First-principles data

[r²SCAN+U+rVV10] Tl6Fe3Cl14 (No. 1): energy above hull = 23 meV/atom, density = 4.74 g/cm³, formation energy with spin-orbit coupling = -1.095 eV/atom
[DFT-r2SCAN] CuBeAlSi2S7 (No. 169): volume = 21.4 Å³/atom
[r²SCAN+SOC] Sr2FeAgO6 (No. 148): calculated band gap = 0.00 eV
[r²SCAN with spin–orbit coupling] SrCd2P2 (No. 164): undoped Seebeck coefficient with scattering by density of states (600 K) = -883 μV/K, undoped Seebeck coefficient with scattering by density of states (900 K) = -574 μV/K
[r²SCAN with HSE06 band edges] SrSc2F8 (No. 12), H interstitial, in the growth regime where the defect forms most readily (remark: further charges may be stable): formation energy with Fermi level at valence band top (charge +1) = -3.68 eV, formation energy with Fermi level at valence band top (charge -1) = 9.07 eV
[B3LYP] Li3N (P6/mmm): energy of formation = -0.55 eV/atom; vs lab value: formation enthalpy = -165 kJ/mol (298 K)
[r²SCAN with HSE06 band edges] tetragonal zirconium oxide, Rh incorporated on the Zr sublattice (remark: further charges may be stable): emission width at 300 K (electron capture at charge 0) = 0.64 eV
[RPBE] HoNi4In (1 0 0) (No. 216) (remark: on (100), N next to Ho, H to Ho and Ni): barrier to splitting gaseous NH3 in RPBE = 0.08 eV, barrier to splitting adsorbed NH3 in RPBE = 0.84 eV, transition-state energy for splitting NH3 in RPBE = 0.08 eV
[DFT-r2SCAN] Zn2SiS4 (I-42m): volume = 20.7 Å³/atom
[r²SCAN with HSE06 band edges] Mg2ZnO3 (No. 164), O interstitial: emission width at 300 K (hole capture at charge -2) = 0.77 eV
[r²SCAN and HSE06] strontium copper borate (No. 121) (remark: signs depend on the cell's orientation): piezoelectric strain coefficient (d14) = -2.7 pC/N, piezoelectric strain coefficient (d36) = -0.3 pC/N
[DFT-r2SCAN] BaPdPt2 (No. 166), neutral Pd monovacancy: change of the net moment by a vacancy = 0.00 μB